{"formula": "EuSi₂", "sg": "I4₁/amd", "xc": "r²SCAN", "remark": "metallic, and in good metals electrons carry most of the heat", "PBEsol Wiedemann-Franz electronic thermal conductivity κel at 300 K [W m⁻¹ K⁻¹]": 20, "ratio of bulk modulus to shear modulus": 1.34, "longitudinal acoustic velocity [km/s]": 4.88, "shear wave velocity [km/s]": 2.99, "average elastic wave velocity vm [km/s]": 3.30, "θD [K]": 357, "minimum phonon thermal conductivity [W m⁻¹ K⁻¹]": 0.80}
{"formula": "Al5Ge", "sg": "Cmmm", "xc": "r²SCAN", "remark": "metallic, and in good metals electrons carry most of the heat", "Wiedemann–Franz electronic thermal conductivity at 300 K [W m⁻¹ K⁻¹]": 120, "ratio of bulk modulus to shear modulus": 3.75, "longitudinal acoustic velocity [km/s]": 5.71, "shear wave velocity [km/s]": 2.53, "average elastic wave velocity vm [km/s]": 2.86, "θD [K]": 336, "minimum phonon thermal conductivity [W m⁻¹ K⁻¹]": 0.93}
{"formula": "Al₃Co₄Si", "sg": "P4/mmm", "xc": "r²SCAN", "remark": "metallic, and in good metals electrons carry most of the heat", "PBEsol Wiedemann-Franz electronic thermal conductivity κel at 300 K [W m⁻¹ K⁻¹]": 100, "ratio of bulk modulus to shear modulus": 1.64, "longitudinal acoustic velocity [km/s]": 7.54, "shear wave velocity [km/s]": 4.37, "average elastic wave velocity vm [km/s]": 4.85, "θD [K]": 648, "minimum phonon thermal conductivity [W m⁻¹ K⁻¹]": 1.8}
{"formula": "Rh₅La₂B₄", "sg": "Fmmm", "xc": "r²SCAN", "remark": "metallic, and in good metals electrons carry most of the heat", "Wiedemann–Franz electronic thermal conductivity at 300 K [W m⁻¹ K⁻¹]": 16, "ratio of bulk modulus to shear modulus": 2.05, "longitudinal acoustic velocity [km/s]": 5.90, "shear wave velocity [km/s]": 3.20, "average elastic wave velocity vm [km/s]": 3.57, "θD [K]": 439, "minimum phonon thermal conductivity [W m⁻¹ K⁻¹]": 1.2}
{"formula": "Rh3Si", "sg": "I4/mcm", "xc": "r²SCAN", "remark": "metallic, and in good metals electrons carry most of the heat", "PBEsol Wiedemann-Franz electronic thermal conductivity κel at 300 K [W m⁻¹ K⁻¹]": 14, "ratio of bulk modulus to shear modulus": 2.84, "longitudinal acoustic velocity [km/s]": 5.94, "shear wave velocity [km/s]": 2.91, "average elastic wave velocity vm [km/s]": 3.27, "θD [K]": 410, "minimum phonon thermal conductivity [W m⁻¹ K⁻¹]": 1.2}
{"formula": "Mo₄NbTi", "sg": "Cmmm", "xc": "r²SCAN", "remark": "metallic, and in good metals electrons carry most of the heat", "Wiedemann–Franz electronic thermal conductivity at 300 K [W m⁻¹ K⁻¹]": 110, "ratio of bulk modulus to shear modulus": 2.23, "longitudinal acoustic velocity [km/s]": 6.26, "shear wave velocity [km/s]": 3.32, "average elastic wave velocity vm [km/s]": 3.71, "θD [K]": 438, "minimum phonon thermal conductivity [W m⁻¹ K⁻¹]": 1.1}
{"formula": "Nd₂Li₂Si₃", "sg": "Cmcm", "xc": "r²SCAN", "remark": "metallic, and in good metals electrons carry most of the heat", "Wiedemann–Franz electronic thermal conductivity at 300 K [W m⁻¹ K⁻¹]": 13, "ratio of bulk modulus to shear modulus": 1.29, "longitudinal acoustic velocity [km/s]": 5.58, "shear wave velocity [km/s]": 3.44, "average elastic wave velocity vm [km/s]": 3.80, "θD [K]": 417, "minimum phonon thermal conductivity [W m⁻¹ K⁻¹]": 0.94}
{"formula": "V2B3", "sg": "Cmcm", "case": "at 300 K", "xc": "r²SCAN", "remark": "metallic, and in good metals electrons carry most of the heat; the lattice part leaves out scattering by electrons, so may be too high", "Wiedemann–Franz electronic thermal conductivity at 300 K [W m⁻¹ K⁻¹]": 56, "lattice thermal conductivity κL [W m⁻¹ K⁻¹]": 100, "monoisotopic lattice thermal conductivity [W m⁻¹ K⁻¹]": 100, "lattice thermal conductivity at a grain size of 100 nm [W m⁻¹ K⁻¹]": 30, "thermal diffusivity of the lattice [mm²/s]": 32, "CV [MJ/(m³ K)]": 3.12, "Cv-weighted anharmonic phonon linewidth as % of frequency": 0.41}
{"formula": "Ti₄SiC₂Sb", "sg": "P-6m2", "xc": "r²SCAN", "remark": "metallic, and in good metals electrons carry most of the heat", "Wiedemann–Franz electronic thermal conductivity at 300 K [W m⁻¹ K⁻¹]": 35, "ratio of bulk modulus to shear modulus": 1.64, "longitudinal acoustic velocity [km/s]": 7.26, "shear wave velocity [km/s]": 4.21, "average elastic wave velocity vm [km/s]": 4.67, "θD [K]": 579, "minimum phonon thermal conductivity [W m⁻¹ K⁻¹]": 1.5}
{"formula": "Al₃NiHf₂", "sg": "R-3m", "xc": "r²SCAN", "remark": "metallic, and in good metals electrons carry most of the heat", "Wiedemann–Franz electronic thermal conductivity at 300 K [W m⁻¹ K⁻¹]": 26, "ratio of bulk modulus to shear modulus": 1.35, "longitudinal acoustic velocity [km/s]": 5.72, "shear wave velocity [km/s]": 3.50, "average elastic wave velocity vm [km/s]": 3.86, "θD [K]": 455, "minimum phonon thermal conductivity [W m⁻¹ K⁻¹]": 1.1}
{"formula": "Rh₄SrP₃", "sg": "P4/mmm", "xc": "r²SCAN", "remark": "metallic, and in good metals electrons carry most of the heat", "Wiedemann–Franz electronic thermal conductivity at 300 K [W m⁻¹ K⁻¹]": 35, "ratio of bulk modulus to shear modulus": 1.93, "longitudinal acoustic velocity [km/s]": 5.32, "shear wave velocity [km/s]": 2.94, "average elastic wave velocity vm [km/s]": 3.28, "θD [K]": 382, "minimum phonon thermal conductivity [W m⁻¹ K⁻¹]": 0.96}
{"formula": "Zr₅Hf", "sg": "P6/mmm", "xc": "r²SCAN", "remark": "metallic, and in good metals electrons carry most of the heat", "Wiedemann–Franz electronic thermal conductivity at 300 K [W m⁻¹ K⁻¹]": 19, "ratio of bulk modulus to shear modulus": 1.82, "longitudinal acoustic velocity [km/s]": 4.76, "shear wave velocity [km/s]": 2.68, "average elastic wave velocity vm [km/s]": 2.98, "θD [K]": 313, "minimum phonon thermal conductivity [W m⁻¹ K⁻¹]": 0.70}